First-principles data

Formula; Method; Remark; Result
PdZn on ZnO(000-1); r2SCAN with HSE06 band edges; this method failed its lab check; "n-type Schottky barrier -0.21 eV; p-type Schottky barrier 2.71 eV"
Im-3m W(111) on R-3c FeBO3(0001); r2SCAN+rVV10 with HSE06 band edges; this method failed a lab check: a barrier's change between two metals on one substrate; "n-type Schottky barrier 1.01 eV; p-type Schottky barrier 2.72 eV"
I4/mmm HfH2(101) on Cmcm Ca3VN3(010); r2SCAN+rVV10 with HSE06 band edges; this method failed a lab check: a barrier's change between two metals on one substrate; "n-type Schottky barrier 0.383 eV; p-type Schottky barrier 1.52 eV"
β-Ga2O3(100) covered by Ni2Si; r2SCAN with HSE06 band edges; this method failed its lab check; "n-type Schottky barrier 0.32 eV; p-type Schottky barrier 3.87 eV"
Fd-3m SrPd2(110) on F-43m GaN(110); r2SCAN+rVV10 with HSE06 band edges; this method failed a lab check: a barrier's change between two metals on one substrate; "n-type Schottky barrier 1.03 eV; p-type Schottky barrier 1.97 eV"
Cmcm TiSi2(010) on F-43m BAs(110); r2SCAN+rVV10 with HSE06 band edges; this method failed a lab check: a barrier's change between two metals on one substrate; "n-type Schottky barrier 1.52 eV; p-type Schottky barrier 0.232 eV"
Fm-3m ErSb(100) on P63/mmc MoS2(0001); r2SCAN+rVV10 with HSE06 band edges; "this method failed a lab check: a barrier's change between two metals on one substrate; 4f levels left out"; "n-type Schottky barrier 0.27 eV; p-type Schottky barrier 1.17 eV"
Si(100) covered by Cr3Ga; r2SCAN with HSE06 band edges; this method failed its lab check; "n-type Schottky barrier 0.55 eV; p-type Schottky barrier 0.57 eV"
LaPt2 on InGaAs2(001); r2SCAN with HSE06 band edges; this method failed its lab check; "n-type Schottky barrier -0.34 eV; p-type Schottky barrier 0.86 eV"
Pm-3m LiTl(100) on P21/c HfO2(10-1); r2SCAN+rVV10 with HSE06 band edges; this method failed a lab check: a barrier's change between two metals on one substrate; "n-type Schottky barrier 0.84 eV; p-type Schottky barrier 4.83 eV"
Pm-3m YZn(110) on Pm-3m Mg3NF3(100); r2SCAN+rVV10 with HSE06 band edges; this method failed a lab check: a barrier's change between two metals on one substrate; "n-type Schottky barrier 2.00 eV; p-type Schottky barrier 3.48 eV"
Ga2AsP(110) covered by Au2Ga; r2SCAN with HSE06 band edges; this method failed its lab check; "n-type Schottky barrier 1.29 eV; p-type Schottky barrier 0.52 eV"
AlSb(110) covered by Nb3Sn; r2SCAN with HSE06 band edges; this method failed its lab check; "n-type Schottky barrier 0.81 eV; p-type Schottky barrier 0.76 eV"
P6/mmm LaCu2(10-11) on I4/mmm La2O2Te(101); r2SCAN+rVV10 with HSE06 band edges; this method failed a lab check: a barrier's change between two metals on one substrate; "n-type Schottky barrier 0.63 eV; p-type Schottky barrier 1.99 eV"
Zr3Ir on AlGaN2(0001); r2SCAN with HSE06 band edges; this method failed its lab check; "n-type Schottky barrier 1.01 eV; p-type Schottky barrier 3.17 eV"
amorphous Si0.5Y0.5O1.5N0.17 on 4H-SiC; r2SCAN with hybrid band edges; "a learned potential made the glass; this method failed a lab check: barrier for electrons"; electron tunneling barrier 1.61 eV
Pd(111) coating on scheelite-type PbWO4(001); r2SCAN+rVV10 with HSE06 band edges; -; n-type Schottky barrier 2.15 eV
β-Ga2O3(001) covered by TaSi2; r2SCAN with HSE06 band edges; this method failed its lab check; "n-type Schottky barrier 0.30 eV; p-type Schottky barrier 3.88 eV"
Sb on AlGaAs2(110); r2SCAN with HSE06 band edges; "this method failed a lab check: a barrier's change between two contacts on one III–V crystal; this method failed a lab check: a barrier's change between two nitrides or other such compounds on Si or Ge"; "n-type Schottky barrier 0.792 eV; p-type Schottky barrier 0.947 eV"
Si(100) covered by ZrSi, with Be segregation; r2SCAN with HSE06 band edges; this method failed its lab check; "n-type Schottky barrier 0.41 eV; p-type Schottky barrier 0.71 eV"
P63/mmc Ta2GaC(0001) on F-43m CdTe(110); r2SCAN+rVV10 with HSE06 band edges; this method failed a lab check: a barrier's change between two metals on one substrate; "n-type Schottky barrier -0.212 eV; p-type Schottky barrier 1.50 eV"
Cd on InAlAs2(001); r2SCAN with HSE06 band edges; "this method failed a lab check: a barrier's change between two contacts on one III–V crystal; this method failed a lab check: a barrier's change between two nitrides or other such compounds on Si or Ge"; "n-type Schottky barrier 0.873 eV; p-type Schottky barrier 0.487 eV"
Sn(100) coating on lithium niobate-type LiNbO3(11−20); r2SCAN+rVV10 with HSE06 band edges; -; n-type Schottky barrier 0.61 eV
P6/mmm YSi2(10-10) on I-42d CdSnP2(100); r2SCAN+rVV10 with HSE06 band edges; this method failed a lab check: a barrier's change between two metals on one substrate; "n-type Schottky barrier 0.30 eV; p-type Schottky barrier 0.90 eV"
a-SiO0.44N1.04/4H-SiC; r2SCAN with hybrid band edges; "a learned potential made the glass; this method failed a lab check: barrier for electrons"; electron tunneling barrier 2.031 eV
Si(110) covered by ErSi, with Zn segregation; r2SCAN with HSE06 band edges; "this method failed its lab check; 4f levels left out"; "n-type Schottky barrier 0.41 eV; p-type Schottky barrier 0.71 eV"
YSi on AlAs(001); r2SCAN with HSE06 band edges; "this method failed a lab check: a barrier's change between two contacts on one III–V crystal; this method failed a lab check: a barrier's change between two nitrides or other such compounds on Si or Ge"; "n-type Schottky barrier -0.0898 eV; p-type Schottky barrier 2.08 eV"
Fm-3m Ni(111) on P63mc CdSe(10-10); r2SCAN+rVV10 with HSE06 band edges; this method failed a lab check: a barrier's change between two metals on one substrate; "n-type Schottky barrier 0.03 eV; p-type Schottky barrier 1.43 eV"
P63/mmc Os(10-11) on P63mc AlN(11-20); r2SCAN+rVV10 with HSE06 band edges; this method failed a lab check: a barrier's change between two metals on one substrate; "n-type Schottky barrier 3.08 eV; p-type Schottky barrier 2.57 eV"
P6/mmm YCu5(11-21) on F-43m BP(110); r2SCAN+rVV10 with HSE06 band edges; this method failed a lab check: a barrier's change between two metals on one substrate; "n-type Schottky barrier 1.38 eV; p-type Schottky barrier 0.566 eV"
a-Sm0.7Si0.3O1.65/GaN; r2SCAN with hybrid band edges; "a learned potential made the glass; this method failed a lab check: barrier for electrons; 4f levels left out"; electron tunneling barrier 1.751 eV
Fm-3m Co2FeAl(110) on R3c BiFeO3(11-20); r2SCAN+rVV10 with HSE06 band edges; this method failed a lab check: a barrier's change between two metals on one substrate; "n-type Schottky barrier 1.15 eV; p-type Schottky barrier 2.23 eV"